First-principles data

compound	symmetry	method	remark	result
cubic CdSc2S4	Fd-3m, No. 227	DFT (LDA)	-	conventional cell volume (Z = 8) 1177 Å³
rhombohedral CSi3	R3m, No. 160	GFN1-xTB (tight binding)	-	conventional cell volume (hexagonal axes, 12 atoms) 195.3 Å³
orthorhombic Hf2TiC2	Fddd, No. 70	r²SCAN+rVV10	-	conventional cell volume 1114 Å³; number of formula units Z 16
orthorhombic CsGdZnSe3	Cmcm, No. 63	r²SCAN+rVV10	-	conventional cell volume (Z = 4) 721.4 Å³
cubic Nb3As2Se5	I-43m, No. 217	DFT-HSE06	-	conventional cell volume 749.6 Å³; number of formula units Z 4; volume per atom 18.74 Å³
rhombohedral SrPtBr6	R-3, No. 148	PET-OMat-S (machine-learned potential)	-	conventional cell volume (hexagonal axes) 772.1 Å³; number of atoms in the cell 24
rhombohedral IrRu3Se8	R-3, No. 148	MACE-MPA-0 (machine-learned potential)	-	conventional cell volume (hexagonal axes, Z = 3) 656.3 Å³; volume per atom 18.23 Å³
BaCeSe4	C2/m	r²SCAN+rVV10	-	conventional cell volume 676.6 Å³; number of formula units Z 4
Fe4AsP	Imma	DFT-HSE06	not the ground state; doubtful: the cell isn't fully relaxed	conventional cell volume 328.4 Å³; number of formula units Z 4; volume per atom 13.68 Å³
tetragonal Ag4Ga5Al	P4/mmm, No. 123	DFT-PBEsol	-	conventional cell volume 166.2 Å³; number of atoms in the cell 10; volume per atom 16.62 Å³
cubic WRu2Cu	Fm-3m, No. 225	PET-OMAD-S (machine-learned potential)	-	conventional cell volume (16 atoms) 217.1 Å³
Rb2CdPb	Cmcm	DFT-HSE06	-	conventional cell volume (Z = 4) 705.1 Å³; volume per atom 44.07 Å³
tetragonal GePbC	I4_1md, No. 109	DFT-HSE06	doubtful: the cell's symmetry or starting geometry may have kept it from a lower structure	conventional cell volume 245.2 Å³; number of atoms in the cell 12
monoclinic Co3In2Bi2	C2/m, No. 12	DFT-r2SCAN	-	conventional cell volume 275.0 Å³; number of atoms in the cell 14
orthorhombic copper germanium selenide	Imm2, No. 44	DFT (LDA)	-	conventional cell volume 246.9 Å³; number of atoms in the cell 12
monoclinic Hg2Cd4TeSSe4	Cm, No. 8	r²SCAN+D3(BJ)	-	conventional cell volume 695.1 Å³; number of atoms in the cell 24
Al2S2BrI	Pmm2	optB88-vdW	-	conventional cell volume 149.1 Å³; number of atoms in the cell 6; volume per atom 24.86 Å³
tetragonal Pt2Ni	I4/mmm, No. 139	PET-OMat-S (machine-learned potential)	-	conventional cell volume (6 atoms) 84.41 Å³
HgCl	I4/mmm	DFT (LDA)	-	conventional cell volume (8 atoms) 200.3 Å³
MgSc3Rh3Zn2	Amm2	DFT-r2SCAN	-	conventional cell volume (18 atoms) 309.8 Å³; volume per atom 17.21 Å³
CaPdSn	P-62m	DFT-r2SCAN	-	conventional cell volume (Z = 3) 201.0 Å³
In	Im-3m	PET-OMAD-S (machine-learned potential)	-	conventional cell volume (2 atoms) 51.67 Å³
B2 TiPt	-	DFT-PBE	-	conventional cell volume (Z = 1) 32.10 Å³; volume per atom 16.05 Å³
tetragonal Y2Pt2Sn	P4/mbm, No. 127	DFT-r2SCAN	-	conventional cell volume 219.3 Å³; number of formula units Z 2